Simulation summary

[PBEsol] MnPtSi2 (space group P21) (remark: another spin order may be lower): magnetic moment = 1.06 μB per formula unit
[r2SCAN+rVV10] F7TlW (space group R3): magnetic moment = 0.00 μB per formula unit